Computed values

When neutral Ga_As (next to 4 Al and 2 Ga) in Al6GaP3As4 in No. 2 (28-atom host supercell, chemical potentials taken from the elemental phases) is calculated with r²SCAN+SOC (remark: doubtful: it includes the strain energy of another functional's geometry), the defect formation energy is 0.8 eV.

When neutral V_Zn (site 2 of 5) in Zn5MgS3Te3 in No. 156 (36-atom host supercell, chemical potentials taken from the elemental phases) is calculated with r²SCAN, the defect formation energy is 2.3 eV.

When neutral V_Cd (next to 1 S and 3 Te) in Cd3Mg3S4Te2 in No. 156 (48-atom host supercell, chemical potentials taken from the elemental phases) is calculated with GGA-PBEsol (remark: doubtful), the defect formation energy is 1.6 eV.